Simulation summary

## Ta0.7La0.3O2.2/Si gate stack
r²SCAN results
remark: a learned potential made the glass; this method failed its lab check
density of the dielectric: 7.265 g/cc
ε_inf (insulator): 4.108

## ZrO2/Ge gate stack
r²SCAN results
remark: a learned potential made the glass; this method failed its lab check
density of the dielectric: 5.262 g/cc
ε_inf (insulator): 4.525

## Sr0.1Mg0.9O/GaN gate stack
r²SCAN results
remark: a learned potential made the glass
density of the dielectric: 3.089 g/cc
ε_inf (insulator): 2.952

## amorphous BaSiO3 on GaN
r²SCAN results
remark: a learned potential made the glass
density of the dielectric: 3.955 g/cc
ε_inf (insulator): 2.656